compound; symmetry; theory; result
NbRuPdPt; Pmmm; r2SCAN; "Nb 4d orbital occupancy per atom 4.0; normalized first moment of the occupied Nb 4d projected density of states about E_F -3.37 eV; Ru 4d orbital occupancy per atom 7.3; normalized first moment of the occupied Ru 4d projected density of states about E_F -2.50 eV; Pd 4d orbital occupancy per atom 9.1; normalized first moment of the occupied Pd 4d projected density of states about E_F -3.86 eV"
Ti3N2S; P63/mmc; r2SCAN; "Ti 3d orbital occupancy per atom 2.6; normalized first moment of the occupied Ti 3d projected density of states about E_F -3.40 eV; N 2p orbital occupancy per atom 4.2; normalized first moment of the occupied N 2p projected density of states about E_F -5.44 eV; S 3p orbital occupancy per atom 4.6; normalized first moment of the occupied S 3p projected density of states about E_F -5.59 eV"
SrAu2GaGe; P4/nmm; r2SCAN; "Ge 4s orbital occupancy per atom 1.7; normalized first moment of the occupied Ge 4s projected density of states about E_F -8.61 eV; Ge 4p orbital occupancy per atom 3.3; normalized first moment of the occupied Ge 4p projected density of states about E_F -3.14 eV"
CoCr(BO3)2; R-3; r²SCAN+U; "Co 3d orbital occupancy per atom 7.1; occupied Co 3d band center relative to the valence band maximum -2.88 eV; Cr 3d orbital occupancy per atom 4.0; occupied Cr 3d band center relative to the valence band maximum -2.25 eV; B 2p orbital occupancy per atom 1.0; occupied B 2p band center relative to the valence band maximum -5.63 eV"
Nb2AuAl; I4/mmm; r2SCAN; "Nb 4d orbital occupancy per atom 4.4; normalized first moment of the occupied Nb 4d projected density of states about E_F -1.97 eV; Au 5d orbital occupancy per atom 9.4; normalized first moment of the occupied Au 5d projected density of states about E_F -5.44 eV; Al 3p orbital occupancy per atom 2.3; normalized first moment of the occupied Al 3p projected density of states about E_F -3.11 eV"
Bi2Sn3Te6; R3m; r²SCAN+rVV10; "Bi 6s orbital occupancy per atom 2.0; normalized first moment of the occupied Bi 6s projected density of states about E_F -11.72 eV; Bi 6p orbital occupancy per atom 2.7; Sn 5s orbital occupancy per atom 1.8; normalized first moment of the occupied Sn 5s projected density of states about E_F -6.54 eV; Sn 5p orbital occupancy per atom 2.1"
Ta6Mo5Sn; Immm; r2SCAN; "Sn 5p orbital occupancy per atom 2.9; normalized first moment of the occupied Sn 5p projected density of states about E_F -3.91 eV"
V2CoNi9; P4/mmm; r2SCAN; "V 3d orbital occupancy per atom 3.9; normalized first moment of the occupied V 3d projected density of states about E_F -2.99 eV; Co 3d orbital occupancy per atom 7.7; normalized first moment of the occupied Co 3d projected density of states about E_F -2.84 eV; Ni 3d orbital occupancy per atom 8.8; normalized first moment of the occupied Ni 3d projected density of states about E_F -2.39 eV"
KGaCr2O8; C2/m; r2SCAN; "K 3p orbital occupancy per atom 6.0; occupied K 3p band center relative to the valence band maximum -10.71 eV; Ga 4s orbital occupancy per atom 0.4; occupied Ga 4s band center relative to the valence band maximum -6.30 eV; Ga 4p orbital occupancy per atom 0.7; occupied Ga 4p band center relative to the valence band maximum -4.35 eV"
BaSrSn; Pnma; r2SCAN; "Ba 5p orbital occupancy per atom 6.0; occupied Ba 5p band center relative to the valence band maximum -14.20 eV; Sn 5s orbital occupancy per atom 1.7; occupied Sn 5s band center relative to the valence band maximum -6.33 eV; Sn 5p orbital occupancy per atom 4.5; occupied Sn 5p band center relative to the valence band maximum -0.89 eV"
C19H3Cl9N2S2; P-1; r²SCAN+rVV10; "S 3p orbital occupancy per atom 3.8; occupied S 3p band center relative to the valence band maximum -3.64 eV; Cl 3p orbital occupancy per atom 5.0; occupied Cl 3p band center relative to the valence band maximum -3.61 eV"
C22H10Cl4N2; P-1; r²SCAN+rVV10; "C 2p orbital occupancy per atom 2.7; occupied C 2p band center relative to the valence band maximum -5.49 eV; H 1s orbital occupancy per atom 0.7; occupied H 1s band center relative to the valence band maximum -6.17 eV; N 2p orbital occupancy per atom 3.4; occupied N 2p band center relative to the valence band maximum -4.24 eV"
Th2AsI2; P-3m1; r²SCAN+rVV10; "Th 6d orbital occupancy per atom 2.8; Th 5f orbital occupancy per atom 0.5; normalized first moment of the occupied Th 5f projected density of states about E_F -2.15 eV; As 4s orbital occupancy per atom 1.3; normalized first moment of the occupied As 4s projected density of states about E_F -11.31 eV; As 4p orbital occupancy per atom 3.4"
FeCoGaAl; Pmmm; r2SCAN; "Fe 3d orbital occupancy per atom 7.0; normalized first moment of the occupied Fe 3d projected density of states about E_F -2.12 eV; Co 3d orbital occupancy per atom 8.0; normalized first moment of the occupied Co 3d projected density of states about E_F -1.97 eV; Ga 4s orbital occupancy per atom 1.1; normalized first moment of the occupied Ga 4s projected density of states about E_F -7.75 eV"
Cu2MnCr3Se8; R-3m; r2SCAN; "Cu 3d orbital occupancy per atom 9.7; normalized first moment of the occupied Cu 3d projected density of states about E_F -2.30 eV; Mn 3d orbital occupancy per atom 5.3; normalized first moment of the occupied Mn 3d projected density of states about E_F -3.53 eV; Cr 3d orbital occupancy per atom 4.8; normalized first moment of the occupied Cr 3d projected density of states about E_F -2.21 eV"
Rb2Zn2Si8O19; C2; r2SCAN; "Rb 4p orbital occupancy per atom 6.0; occupied Rb 4p band center relative to the valence band maximum -8.36 eV; Zn 3d orbital occupancy per atom 9.9; occupied Zn 3d band center relative to the valence band maximum -3.60 eV; Si 3p orbital occupancy per atom 0.9; occupied Si 3p band center relative to the valence band maximum -5.02 eV"
Cs2Sc7CCl18; R-3; r²SCAN+rVV10; "Cs 5p orbital occupancy per atom 6.0; normalized first moment of the occupied Cs 5p projected density of states about E_F -9.14 eV; Sc 3d orbital occupancy per atom 1.5; normalized first moment of the occupied Sc 3d projected density of states about E_F -4.78 eV; C 2p orbital occupancy per atom 3.6; normalized first moment of the occupied C 2p projected density of states about E_F -2.86 eV"
Mg3Ir3Cu2B; P-62m; r2SCAN; "Ir 5d orbital occupancy per atom 8.3; normalized first moment of the occupied Ir 5d projected density of states about E_F -2.59 eV; Cu 3d orbital occupancy per atom 9.8; normalized first moment of the occupied Cu 3d projected density of states about E_F -2.92 eV; B 2p orbital occupancy per atom 2.6; normalized first moment of the occupied B 2p projected density of states about E_F -4.81 eV"
C11H11ClO3; P21; r²SCAN+rVV10; "Cl 3p orbital occupancy per atom 5.0; occupied Cl 3p band center relative to the valence band maximum -4.23 eV"
ScPd5Te; P4/mmm; r2SCAN; "Sc 3d orbital occupancy per atom 1.6; normalized first moment of the occupied Sc 3d projected density of states about E_F -3.08 eV; Pd 4d orbital occupancy per atom 9.3; normalized first moment of the occupied Pd 4d projected density of states about E_F -3.27 eV; Te 5s orbital occupancy per atom 1.7; normalized first moment of the occupied Te 5s projected density of states about E_F -12.92 eV"
CoNi14Al; Amm2; r2SCAN; "Co 3d orbital occupancy per atom 7.8; normalized first moment of the occupied Co 3d projected density of states about E_F -2.71 eV; Ni 3d orbital occupancy per atom 8.8; normalized first moment of the occupied Ni 3d projected density of states about E_F -2.31 eV; Al 3p orbital occupancy per atom 2.6; normalized first moment of the occupied Al 3p projected density of states about E_F -4.51 eV"
Sr2Pt4AlGe3; P-4m2; r2SCAN; "Pt 5d orbital occupancy per atom 9.1; normalized first moment of the occupied Pt 5d projected density of states about E_F -3.73 eV; Al 3p orbital occupancy per atom 2.1; normalized first moment of the occupied Al 3p projected density of states about E_F -3.47 eV; Ge 4s orbital occupancy per atom 1.5; normalized first moment of the occupied Ge 4s projected density of states about E_F -9.07 eV"
PbFeBr5; C2/c; r²SCAN+U+rVV10; "Pb 6s orbital occupancy per atom 2.0; occupied Pb 6s band center relative to the valence band maximum -6.84 eV; Pb 6p orbital occupancy per atom 1.4; Fe 3d orbital occupancy per atom 5.9; occupied Fe 3d band center relative to the valence band maximum -6.35 eV; Br 4p orbital occupancy per atom 5.4"
LiH2AsO4; Pna21; r2SCAN; "H 1s orbital occupancy per atom 0.3; occupied H 1s band center relative to the valence band maximum -6.32 eV; As 4s orbital occupancy per atom 0.5; occupied As 4s band center relative to the valence band maximum -8.31 eV; As 4p orbital occupancy per atom 1.2; occupied As 4p band center relative to the valence band maximum -4.25 eV"
Zr3Co8Ga; P3m1; r2SCAN; "Ga 4p orbital occupancy per atom 2.7; normalized first moment of the occupied Ga 4p projected density of states about E_F -3.53 eV"
TiTaSe4; C2/m; r²SCAN+rVV10; "Ti 3d orbital occupancy per atom 2.7; normalized first moment of the occupied Ti 3d projected density of states about E_F -3.01 eV; Ta 5d orbital occupancy per atom 3.8; Se 4p orbital occupancy per atom 4.4; normalized first moment of the occupied Se 4p projected density of states about E_F -3.49 eV"
Y2NiIrB2N2; P-4m2; r2SCAN; "B 2p orbital occupancy per atom 2.3; normalized first moment of the occupied B 2p projected density of states about E_F -5.27 eV; N 2p orbital occupancy per atom 4.1; normalized first moment of the occupied N 2p projected density of states about E_F -4.83 eV"
Cs2Au2TiTe4; C222; r²SCAN+rVV10; "Te 5s orbital occupancy per atom 1.8; occupied Te 5s band center relative to the valence band maximum -11.21 eV; Te 5p orbital occupancy per atom 4.7; occupied Te 5p band center relative to the valence band maximum -2.50 eV"
C15H17N3OS; P-1; r²SCAN+rVV10; "N 2p orbital occupancy per atom 3.3; occupied N 2p band center relative to the valence band maximum -5.55 eV; S 3p orbital occupancy per atom 3.8; occupied S 3p band center relative to the valence band maximum -4.77 eV"
Sc3TiRh4; P4/mmm; r2SCAN; "Sc 3d orbital occupancy per atom 1.8; normalized first moment of the occupied Sc 3d projected density of states about E_F -2.82 eV; Ti 3d orbital occupancy per atom 2.7; normalized first moment of the occupied Ti 3d projected density of states about E_F -2.95 eV; Rh 4d orbital occupancy per atom 8.4; normalized first moment of the occupied Rh 4d projected density of states about E_F -3.17 eV"
Hf3Pt4Bi2Sb2; I-42m; r2SCAN; "Hf 5d orbital occupancy per atom 2.9; occupied Hf 5d band center relative to the valence band maximum -2.88 eV; Pt 5d orbital occupancy per atom 8.9; occupied Pt 5d band center relative to the valence band maximum -4.08 eV; Bi 6s orbital occupancy per atom 1.7; occupied Bi 6s band center relative to the valence band maximum -11.38 eV"
AcNpO4(OH)2; P-1; r2SCAN; "Np 5f orbital occupancy per atom 3.5; occupied Np 5f band center relative to the valence band maximum -1.96 eV; O 2p orbital occupancy per atom 4.5; occupied O 2p band center relative to the valence band maximum -2.18 eV; H 1s orbital occupancy per atom 0.3; occupied H 1s band center relative to the valence band maximum -5.20 eV"